First-principles data

Crystal, Symmetry, Case, Functional, Remark, Formation enthalpy [eV per atom]
VAsTe, Immm, -, r²SCAN, -, -0.34
ScCu2Zn, "P63/mmc, No. 194", -, r²SCAN, -, -0.28
Fr3MoCl6, "P-31c, No. 163", -, r2SCAN+U+rVV10, -, -1.86
Ta3W2Ru, "P4/mmm, No. 123", -, RPA@r2SCAN, -, -0.23
YbU(PO4)2, "C2, No. 5", -, r2SCAN+U, -, -3.13
VCu8, "I4/mmm, No. 139", -, HSE06, not the ground state; doubtful: it includes the strain energy of another functional's geometry, 0.05
Pb2AcFeO6, "R3, No. 146", -, r2SCAN+U, -, -1.86
K3Fe2Br8, "P-1, No. 2", -, r2SCAN+U+rVV10, -, -1.28
ordered Cd0.25Zn0.75Se0.75Te0.25, "P3m1, No. 156", -, SevenNet-0 (machine-learned potential), -, -0.61
Ag6BiPSe8, F-43m, -, PBEsol, -, 0.00
CuCrTaO6, "P42nm, No. 102", -, r2SCAN+U, -, -2.02
zinc blende Sn0.5Ge0.5, -, -, PET-OMAD-S (machine-learned potential), -, 0.03
ordered Hf0.5Zr0.5I2Cl, "C2, No. 5", 1 + 1 superlattice, rev-vdW-DF2, -, -1.45
BaMoF6, "P-1, No. 2", -, r2SCAN+U, -, -3.37
LaAgMg5, "P4/mmm, No. 123", -, WC, -, -0.07
Y4SbPS2, "P2/m, No. 10", -, r²SCAN, -, -1.93
RbInTe2, "I4/mcm, No. 140", -, HSE06+D3, -, -0.86
SiCl3F, "Pnma, No. 62", -, r2SCAN+rVV10, -, -1.96
KZnAs, P63/mmc, -, r2SCAN+rVV10, -, -0.59
Y2Ir3AuGa4, "P-4m2, No. 115", -, r²SCAN, -, -0.74
TaW2, "Fd-3m, No. 227", -, BLYP, doubtful: it includes the strain energy of another functional's geometry, 0.10
MgAuGa, Pnma, -, r²SCAN, -, -0.44
Pd6Ge2P, "P-62m, No. 189", -, r²SCAN, -, -0.52
VAuGa2, P4/mmm, -, PBEsol, -, -0.14